We ran r²SCAN on LaAu3 [Fm-3m, No. 225] and found that its unit-cell volume is 358.2 Å³ and its number of atoms in the cell is 16.
We ran GGA-PBEsol on CdHgSe2 [C2/c, No. 15] and found that its volume of the conventional unit cell is 412.4 Å³ and its number of atoms in the cell is 16.
When HfGe [P63/mmc, No. 194] is calculated with LDA, the unit cell volume (4 atoms) is 75.02 Å³.
We ran r2SCAN+U on Sr2CrUO6 [P21/c] and found that its unit cell volume is 270.6 Å³ and its number of formula units Z is 2.
We ran GGA-PBEsol on Rb2SO2F4 [I4/mmm] and found that its unit cell volume is 299.0 Å³ and its number of formula units Z is 2.
We ran LDA on Cs5CuSbAs [R3m, No. 160] and found that its unit cell volume (hexagonal axes) is 898.5 Å³ and its number of atoms in the cell is 24.
We ran r²SCAN on RbGaCr2O8 [C2/m, No. 12] and found that its unit cell volume (Z = 2) is 373.7 Å³ and its volume per atom is 15.57 Å³.
When Zr6C3N [C2, No. 5] is calculated with GGA-PBEsol, the unit cell volume is 301.4 Å³ and the number of formula units Z is 2.
When Mn3SO6 [R3, No. 146] is calculated with PBE+U, the unit-cell volume (hexagonal axes, Z = 3) is 313.8 Å³ and the volume per atom is 10.46 Å³.
When L12-ordered Fe3Pt is calculated with MACE-MPA-0 (machine-learned potential), the cell volume (Z = 1) is 52.34 Å³ and the volume per atom is 13.09 Å³.
We ran GGA-PBEsol on TiNi3Al4 [I4/mmm] and found that its unit cell volume (16 atoms) is 206.6 Å³.
When BiCu2O2(PO4) [Pnma, No. 62] is calculated with r2SCAN+rVV10, the unit cell volume is 470.8 Å³, the number of atoms in the cell is 40 and the volume per atom is 11.77 Å³.
When La3NiGe2 [Pnma, No. 62] is calculated with r²SCAN, the unit cell volume is 631.9 Å³, the number of atoms in the cell is 24 and the volume per atom is 26.33 Å³.
When ZnHfS3 [R-3c, No. 167] is calculated with MACE-MPA-0 (machine-learned potential), the cell volume (hexagonal axes) is 631.8 Å³ and the number of formula units Z is 6.
When Cs2NiCl5 [P4/mmm] is calculated with HSE06, the unit cell volume (Z = 1) is 268.1 Å³.
We ran PET-OMat-S (machine-learned potential) on FeB [I41/amd, No. 141] and found that its volume of the conventional unit cell (16 atoms) is 127.6 Å³.
When RuRh2 [I4/mmm, No. 139] is calculated with r²SCAN, the unit cell volume (6 atoms) is 81.90 Å³ and the volume per atom is 13.65 Å³.
We ran SevenNet-l3i5 (machine-learned potential) on Li6Si [R-3m, No. 166] and found that its cell volume (hexagonal axes) is 348.5 Å³, its number of atoms in the cell is 21 and its volume per atom is 16.60 Å³.
We ran MACE-MPA-0 (machine-learned potential) on HfZrTiSiO8 [I-4m2, No. 119] and found that its conventional cell volume (24 atoms) is 285.8 Å³ and its volume per atom is 11.91 Å³.
When AlLa [Pm-3m, No. 221] is calculated with r2SCAN+SOC, the volume of the conventional unit cell is 55.34 Å³ and the number of atoms in the cell is 2.
When ScAg2 [I4/mmm] is calculated with SevenNet-0 (machine-learned potential), the cell volume (6 atoms) is 115.2 Å³.
We ran r2SCANh on sulvanite-type Cu3NbTe4 and found that its unit cell volume is 213.3 Å³ and its number of formula units Z is 1.
We ran GGA-PBE on KAuO2 [P21/c, No. 14] and found that its unit cell volume is 131.6 Å³ and its number of formula units Z is 2.
We ran GGA-PBEsol on Y4PbPTe2 [Imma, No. 74] and found that its volume of the unit cell (Z = 4) is 869.2 Å³.